Calculated properties

- CaCu2Ga [No. 194]: r2SCAN unscreened Drude ħω_p 6.39 eV, smallest principal Drude plasma energy ħω_p 3.46 eV, lowest bulk plasmon energy 3.38 eV, width of the transparent window on the high-energy side of the plasmon 0.00 eV, localised surface plasmon Q factor (−ε_1/ε_2) for 633 nm light 1.5, fraction of incident sunlight absorbed by an opaque specimen 31 %